Computed values

Compound; Space group; System; Functional; Remark; Phonon-limited resistivity at 300 K [μΩ cm]
Sc2InC; No. 166; -; r2SCAN; -; 20
Nb6RuAlC4; No. 187; -; PBEsol; -; 65
Ca2Pt3CuSi4; P-4m2; -; PBEsol with spin–orbit coupling; -; 31
Zr6CdAg; Pm-3; -; PBEsol; -; 56
Sc4ZnAl3; No. 166; -; r2SCAN; -; 18
Sc5GeS5; No. 12; -; r2SCAN; -; 26
HfPdNi2Ge2; No. 99; +3% (001) biaxial strain; r2SCAN; -; 69
Sr2CuIn3; No. 8; -; PBEsol; -; 57
skutterudite NiSb3; -; -; PBEsol with spin–orbit coupling; -; 40
TiVTa6; No. 123; -; r2SCAN; -; 34
Y3ZrN4; No. 65; -; PBEsol; -; 15
Hf2CSb; No. 166; -; PBEsol; -; 29
beta1-Cu3Al; Fm-3m; -; r2SCAN; -; 4
Nb5Sb4; No. 87; -; PBEsol with spin–orbit coupling; -; 48
Ti2ReB2; No. 127; -; r2SCAN; -; 11
Sr2ZnSi; No. 38; -; r2SCAN; doubtful; 122
Hf2Se; No. 194; -; PBEsol with spin–orbit coupling; -; 57
DyNbB4; P6/mmm; -; r2SCAN; -; 8
TaMo5; No. 164; -; r2SCAN; -; 5
TaNi6In; No. 187; -; PBEsol; -; 34
Mo4SiCN2; No. 25; -; PBEsol; -; 28
HfTa2; No. 194; -; r2SCAN; -; 130
MgHfGa2; P4/mmm; -; r2SCAN; -; 10
VCu2Zn; No. 123; -; PBEsol; -; 15
RuPt2; No. 139; -; r2SCAN; -; 11
ThMg2; Fd-3m; -; r2SCAN; -; 57
MoTi5C4Si2; No. 156; -; r2SCAN; -; 29
HfWGeSi3; No. 99; -; PBEsol; -; 20
ZrTiBSe; P-6m2; on the lattice of ZrTiCSe; PBEsol; -; 30